Calculated properties

compound & space group & theory & result \\
\hline
monoclinic CrSnO4 & No. 14 & r2SCAN meta-GGA & conventional cell volume (Z = 2) 128.8 Å³ \\
rhombohedral Y2GaC & No. 166 & r2SCAN meta-GGA & conventional cell volume (hexagonal axes) 255.3 Å³; number of formula units Z 3 \\
BaMnWO6 & P312 & r2SCAN+U & conventional cell volume 130.3 Å³; number of formula units Z 1 \\
CuGaSTe & C2 & PET-MAD-S 1.6 (machine-learned potential) & conventional cell volume 363.7 Å³; number of atoms in the cell 16 \\
CsVN2 & Fd-3m & r2SCAN meta-GGA & conventional cell volume 575.7 Å³; number of formula units Z 8 \\
rhombohedral YPdAg4 & No. 160 & DFT (PBEsol) & conventional cell volume (hexagonal axes) 329.7 Å³; number of formula units Z 3; volume per atom 18.32 Å³ \\
MgWRh2 & P4/mmm & r2SCAN meta-GGA & conventional cell volume 59.00 Å³; number of formula units Z 1; volume per atom 14.75 Å³ \\
monoclinic Rb2NaInCl4 & No. 10 & DFT (PBEsol) & conventional cell volume (8 atoms) 246.1 Å³; volume per atom 30.77 Å³ \\
hexagonal Sn3As4 & No. 176 & DFT (PBEsol) & conventional cell volume 455.9 Å³; number of atoms in the cell 14 \\
Lu2Cu2SrPbSe6 & Amm2 & AM05 & conventional cell volume (Z = 2) 548.8 Å³ \\
monoclinic K4Cu3O6 & No. 8 & r2SCAN meta-GGA & conventional cell volume 442.5 Å³; number of formula units Z 2 \\
CoRuS4 & P21/c & r2SCAN meta-GGA & conventional cell volume 174.8 Å³; number of formula units Z 2 \\